Computed values

We ran r²SCAN+rVV10 with HSE06 band edges on the hexagonal InN(10-10)/cubic Ge(111) heterojunction (remark: this method missed its lab check) and found that its conduction band offset ΔEc (positive if lower in the substrate) is -1.18 eV. We ran r²SCAN+rVV10 on F-43m GaAs(110) on Fd-3m Ge(110) (remark: this method missed its lab check) and found that its conduction band offset ΔEc (positive if lower in the substrate) is 0.00 eV. Experiment gives the interface of Ge with GaAs a conduction band offset of 0.27 eV (in size).